First-principles data

| crystal | space group | method | result |
|---|---|---|---|
| Na3F2 | R-3m | r2SCAN | volume of the conventional unit cell (hexagonal axes, 15 atoms) 244.0 Å³; volume per atom 16.27 Å³ |
| MgTlO₆Cl | P312 | HSE06 | volume of the conventional unit cell (Z = 1) 96.05 Å³ |
| millerite (NiS) | R3m | PBE | volume of the conventional unit cell (hexagonal axes, 18 atoms) 249.5 Å³; volume per atom 13.86 Å³ |
| Mn₄AuC₂As | P6̄m2 | r2SCAN | volume of the conventional unit cell 94.48 Å³; number of formula units Z 1 |
| 51R-SiC | - | r²SCAN+D3(BJ) | volume of the conventional unit cell (hexagonal axes) 1044 Å³; number of formula units Z 51; volume per atom 10.23 Å³ |
| 3C-Ag | - | r2SCAN | volume of the conventional unit cell 69.14 Å³; number of atoms in the cell 4; volume per atom 17.29 Å³ |
| AlSiCN | Pmn2₁ | HSE06 | volume of the conventional unit cell (Z = 2) 82.80 Å³ |
| PdSb2 | Fm-3m | r2SCAN | volume of the conventional unit cell 286.5 Å³; number of formula units Z 4; volume per atom 23.87 Å³ |
| SrCaSnGeSe₄ | P1̄ | HSE06 | volume of the conventional unit cell 665.7 Å³; number of formula units Z 3 |
| hexagonal LaCl₃ | - | PBEsol | volume of the conventional unit cell (8 atoms) 208.2 Å³ |
| K2NiF4-type Cs₂CdCl₄ | - | PET-OMAD-S (machine-learned potential) | volume of the conventional unit cell (14 atoms) 458.4 Å³ |
| Sr8Cu4(NO4)(AsO4)7 | Pm | PBEsol | volume of the conventional unit cell 775.8 Å³; number of atoms in the cell 52 |
| BaBi₂O₄ | C2/m | HSE06+D3(BJ) | volume of the conventional unit cell 510.6 Å³; number of formula units Z 4 |
| TiO(NO₃)₂ | Imm2 | r²SCAN+U+rVV10 | volume of the conventional unit cell 288.8 Å³; number of atoms in the cell 20 |
| SrBi₂S₄ | Cmcm | r²SCAN+rVV10 | volume of the conventional unit cell 727.7 Å³; number of atoms in the cell 28 |
| Ba₂LaAg₂ | Cmcm | r2SCAN | volume of the conventional unit cell 737.0 Å³; number of atoms in the cell 20; volume per atom 36.85 Å³ |